Compound	Space group	Theory	Result	observed
TlF	Pbcm, #57	r²SCAN+rVV10	shear modulus 9.4 GPa; Young's modulus of elasticity 24.7 GPa; ν 0.32; crystal density 9.07 g/cc; inverse volume compressibility 21.5 GPa; A^U 1.1	density 8.36 g/cm³ (293 K), bulk modulus 19.1 GPa
ErFe₆Ga₆	Immm, #71	DFT-r2SCAN	shear modulus 72.7 GPa; Young's modulus of elasticity 184 GPa; ν 0.26; crystal density 8.34 g/cc; inverse volume compressibility 129 GPa; A^U 0.38	-
Ag₂HfS₃	Cmce, #64	DFT-r2SCAN	shear modulus 22.4 GPa; Young's modulus of elasticity 61.3 GPa; ν 0.37; crystal density 6.68 g/cc; inverse volume compressibility 76.2 GPa; A^U 0.93	-
Ge(SO3)2	P21/c	DFT-r2SCAN	shear modulus 33.6 GPa; Young's modulus of elasticity 81.0 GPa; ν 0.21; crystal density 3.29 g/cc; inverse volume compressibility 36.1 GPa; A^U 5.9	-
C4H8Cl2O2Sn	P21/c	r²SCAN+rVV10	shear modulus 5.7 GPa; Young's modulus of elasticity 14.9 GPa; ν 0.30; crystal density 2.28 g/cc; inverse volume compressibility 12.1 GPa; A^U 3.6	-
MgFe₂O₅	Cmcm, #63	r²SCAN+U	shear modulus 65.9 GPa; Young's modulus of elasticity 170 GPa; ν 0.29; crystal density 4.07 g/cc; inverse volume compressibility 136 GPa; A^U 0.34	-
Cu₃HfTa₃O₁₁	C2/c, #15	r²SCAN+U	shear modulus 47 GPa; Young's modulus of elasticity 129 GPa	-
Tl₃SbS₃	R3m, #160	r²SCAN+rVV10	shear modulus 11.0 GPa; Young's modulus of elasticity 28.6 GPa; ν 0.31; crystal density 7.13 g/cc; inverse volume compressibility 24.6 GPa; A^U 0.19	-
Fe₁₅GaGe₄	P4/mmm, #123	DFT-r2SCAN	shear modulus 71.8 GPa; Young's modulus of elasticity 188 GPa; ν 0.31; crystal density 8.13 g/cc; inverse volume compressibility 164 GPa; A^U 1.8	-
Mg₃₁PtC₄₈	Cm, #8	DFT-r2SCAN	shear modulus 66 GPa; Young's modulus of elasticity 166 GPa	-
Zr₂ZnB₂	Cmmm, #65	DFT-r2SCAN	shear modulus 122 GPa; Young's modulus of elasticity 291 GPa; ν 0.19; crystal density 6.59 g/cc; inverse volume compressibility 153 GPa; A^U 0.92	-
Y3Ag4Al2	C2/m	DFT-r2SCAN	shear modulus 34.2 GPa; Young's modulus of elasticity 89.4 GPa; ν 0.31; crystal density 6.38 g/cc; inverse volume compressibility 74.4 GPa; A^U 0.31	-
VW	Pm-3m	DFT-r2SCAN	shear modulus 60 GPa; Young's modulus of elasticity 168 GPa	-
C12H10ClFN2O2	P-1	r²SCAN+rVV10	shear modulus 4.6 GPa; Young's modulus of elasticity 12.3 GPa; ν 0.33; crystal density 1.59 g/cc; inverse volume compressibility 11.3 GPa; A^U 4.5	-
AlPO4	P4/m	DFT-r2SCAN	shear modulus 88 GPa; Young's modulus of elasticity 225 GPa	AlPO4 (berlinite, P3121): shear modulus 33 GPa (298 K, isotropic average, constant electric field)
Y₂GaGe	Amm2, #38	DFT-r2SCAN	shear modulus 59.4 GPa; Young's modulus of elasticity 143 GPa; ν 0.20; crystal density 5.73 g/cc; inverse volume compressibility 80.0 GPa; A^U 0.29	-
NbTeSeI₂	P1, #1	r²SCAN+D4	shear modulus 11 GPa; Young's modulus of elasticity 29 GPa	-
Ga₅As₃Se₃	Pmm2, #25	r²SCAN+rVV10	shear modulus 31.6 GPa; Young's modulus of elasticity 79.4 GPa; ν 0.26; crystal density 5.17 g/cc; inverse volume compressibility 54.1 GPa; A^U 1.0	-
In₄Sn₅	C2/m, #12	DFT-r2SCAN	shear modulus 19.0 GPa; Young's modulus of elasticity 50.3 GPa; ν 0.32; crystal density 7.15 g/cc; inverse volume compressibility 46.2 GPa; A^U 3.1	-
Sc₆Al₂ON	Fm3̄m, #225	DFT-r2SCAN	shear modulus 86.3 GPa; Young's modulus of elasticity 206 GPa; ν 0.19; crystal density 3.48 g/cc; inverse volume compressibility 112 GPa; A^U 0.00	-
BiGaSbO₆	P3̄1c, #163	DFT-r2SCAN	shear modulus 80.6 GPa; Young's modulus of elasticity 207 GPa; ν 0.28; crystal density 7.46 g/cc; inverse volume compressibility 157 GPa; A^U 0.39	-
pyrite-type NiAs2	Pa-3	DFT-r2SCAN	shear modulus 75 GPa; Young's modulus of elasticity 187 GPa	-
BaCaVO(PO4)2	P21/c	r²SCAN+U	shear modulus 40 GPa; Young's modulus of elasticity 103 GPa	-
Ca₅Ru₂N₆	C2/c, #15	DFT-r2SCAN	shear modulus 48 GPa; Young's modulus of elasticity 123 GPa	-